Computed values

Ag2CdSiSe3Te (space group Cm), +1.5% (100) biaxial strain / SOGGA / energy relative to the unstrained structure 2.339 meV atom⁻¹ / average in-plane normal stress (+ tensile, − compressive) 1.044 GPa
cubic Mn2FeGa, -2% (001) biaxial strain / HSE06 hybrid DFT (remark: doubtful) / energy relative to the unstrained structure 2.331 meV atom⁻¹ / average in-plane normal stress (+ tensile, − compressive) -0.520 GPa
SC16 gallium monoarsenide, under uniaxial strain of +3% in the [001] direction, other dimensions fixed / Tersoff (force field) / energy relative to the unstrained structure 7.680 meV atom⁻¹ / σ_uniaxial (tensile > 0) 3.920 GPa
alpha-AgGaO2 (space group R-3m), +3% uniaxial strain along [1-100], other dimensions held / BLYP+D3(BJ) / energy relative to the unstrained structure 7.148 meV atom⁻¹ / σ_uniaxial (tensile > 0) 5.985 GPa
ordered Cd0.6Hg0.4Se (space group I-4m2), +1% axial strain in the [100] direction / Stillinger-Weber (force field) / energy relative to the unstrained structure 0.597 meV atom⁻¹ / σ_uniaxial (tensile > 0) 0.685 GPa
ordered Si0.5Sn0.5 (space group P-6m2), +1.6% (0001) biaxial strain / r2SCAN meta-GGA / energy relative to the unstrained structure 6.587 meV atom⁻¹ / average in-plane normal stress (+ tensile, − compressive) 2.371 GPa
calcium pyroniobate (space group C2/m), +1% (001) biaxial strain / GGA-PBEsol / energy relative to the unstrained structure 1.063 meV atom⁻¹ / average in-plane normal stress (+ tensile, − compressive) 1.186 GPa
CsUCuSe3 (space group Cmcm), +1% (100) biaxial strain / SevenNet-l3i5 (machine-learned potential) / energy relative to the unstrained structure 1.036 meV atom⁻¹ / average in-plane normal stress (+ tensile, − compressive) 0.541 GPa
B1 magnesium monoxide, +2.25% axial strain in the [111] direction / r2SCAN meta-GGA / energy relative to the unstrained structure 5.053 meV atom⁻¹ / σ_uniaxial (tensile > 0) 8.146 GPa
Fe3Ni (space group P2/m), +2% uniaxial strain along [100], other dimensions held / MEAM (force field) / energy relative to the unstrained structure 4.552 meV atom⁻¹ / σ_uniaxial (tensile > 0) 6.061 GPa
ordered In1.5Ga0.5NAs (space group Cm), -1% (010) biaxial strain / PET-MAD-S 1.6+D3(BJ) (machine-learned potential) / energy relative to the unstrained structure 2.106 meV atom⁻¹ / average in-plane normal stress (+ tensile, − compressive) -1.747 GPa
bismuth thiobromide (space group P2_1/m), -1.6% (100) biaxial strain / rVV10 / energy relative to the unstrained structure 2.082 meV atom⁻¹ / average in-plane normal stress (+ tensile, − compressive) -0.698 GPa
ordered Mg0.25Hg0.75Se0.25Te0.75 (space group R3m), +1.6% (0001) biaxial strain / r2SCAN meta-GGA / energy relative to the unstrained structure 3.860 meV atom⁻¹ / average in-plane normal stress (+ tensile, − compressive) 1.137 GPa
PtS (space group P42/mmc), -4.5% biaxial strain in the (100) plane, other dimensions held / PET-MAD-S 1.6 (machine-learned potential) / energy relative to the unstrained structure 99.01 meV atom⁻¹ / average in-plane normal stress (+ tensile, − compressive) -21.51 GPa
zinc metatitanate (space group Cmc2_1), +3% axial strain in the [010] direction / optB86b-vdW / energy relative to the unstrained structure 4.268 meV atom⁻¹ / σ_uniaxial (tensile > 0) 4.452 GPa
Au4InSb3 (space group Cmmm), +0.75% biaxial strain in the (010) plane / MACE-MPA-0 (machine-learned potential) / energy relative to the unstrained structure 1.101 meV atom⁻¹ / average in-plane normal stress (+ tensile, − compressive) 0.961 GPa
2H-gallium monosulfide, +3% axial strain in the [11-20] direction / optB88-vdW / energy relative to the unstrained structure 5.524 meV atom⁻¹ / σ_uniaxial (tensile > 0) 2.595 GPa
indium gallium zinc oxide (space group R3m), +0.75% axial strain in the [1-100] direction / PET-OMat-S (machine-learned potential) / energy relative to the unstrained structure 0.308 meV atom⁻¹ / σ_uniaxial (tensile > 0) 1.107 GPa
FeSi-type cobalt monosilicide, -1.5% axial strain in the [111] direction / MACE-MPA-0 (machine-learned potential) / energy relative to the unstrained structure 2.724 meV atom⁻¹ / σ_uniaxial (tensile > 0) -5.464 GPa
In2Al4PSb5 (space group Cm), -1.2% (001) biaxial strain / MACE-MPA-0 (machine-learned potential) / energy relative to the unstrained structure 2.871 meV atom⁻¹ / average in-plane normal stress (+ tensile, − compressive) -1.290 GPa
ordered Cs0.5Rb0.5LaO2 (space group P-6m2), -2% axial strain in the [1-100] direction / SevenNet-l3i5 (machine-learned potential) / energy relative to the unstrained structure 2.958 meV atom⁻¹ / σ_uniaxial (tensile > 0) -2.263 GPa
Rh3IrAl4 (space group P4/mmm), -2% biaxial strain in the (110) plane / CHGNet 0.3.0 (machine-learned potential) / energy relative to the unstrained structure 8.659 meV atom⁻¹ / average in-plane normal stress (+ tensile, − compressive) -5.275 GPa
Sr2HgAsSb (space group Cmc2_1), -0.5% (001) biaxial strain / GGA-PBEsol / energy relative to the unstrained structure 0.477 meV atom⁻¹ / average in-plane normal stress (+ tensile, − compressive) -0.430 GPa
Cu4Al (space group P213), +3% biaxial strain in the (001) plane / r2SCAN meta-GGA (remark: doubtful) / energy relative to the unstrained structure 10.36 meV atom⁻¹
ScAu4 (space group I4/m), +2.4% axial strain in the [110] direction / PET-OMat-S (machine-learned potential) / energy relative to the unstrained structure 2.982 meV atom⁻¹ / σ_uniaxial (tensile > 0) 2.176 GPa
ordered Cd0.6Hg0.4Se0.2Te0.8 (space group R3m), -2.4% (10-10) biaxial strain / SevenNet-0 (machine-learned potential) / energy relative to the unstrained structure 5.794 meV atom⁻¹ / average in-plane normal stress (+ tensile, − compressive) -1.066 GPa
orthorhombic tridymite (silicon(IV) oxide) (space group C222_1), +1% (001) biaxial strain / GGA-PBEsol / energy relative to the unstrained structure 0.556 meV atom⁻¹ / average in-plane normal stress (+ tensile, − compressive) 0.582 GPa
Ba4Ta2O9 (space group P63/m), +2.4% uniaxial strain along [1-100], other dimensions held / GGA-PBEsol / energy relative to the unstrained structure 4.265 meV atom⁻¹ / σ_uniaxial (tensile > 0) 3.219 GPa
ordered Mg0.2Cd0.8Te (space group I-4m2), -1% (001) biaxial strain / PET-OMat-S (machine-learned potential) / energy relative to the unstrained structure 0.811 meV atom⁻¹ / average in-plane normal stress (+ tensile, − compressive) -0.363 GPa
PdNi2B (space group Cmcm), -0.5% biaxial strain in the (001) plane / MACE-MPA-0 (machine-learned potential) / energy relative to the unstrained structure 0.418 meV atom⁻¹ / average in-plane normal stress (+ tensile, − compressive) -1.266 GPa
ordered In0.5Ga0.5P0.5Sb0.5 (space group Pmm2), +3% axial strain in the [100] direction / GGA-PBEsol / energy relative to the unstrained structure 5.387 meV atom⁻¹ / σ_uniaxial (tensile > 0) 2.006 GPa
Ag8In3Sn (space group R3m), +3% axial strain in the [0001] direction / HSE06 hybrid DFT / energy relative to the unstrained structure 4.223 meV atom⁻¹ / σ_uniaxial (tensile > 0) 2.313 GPa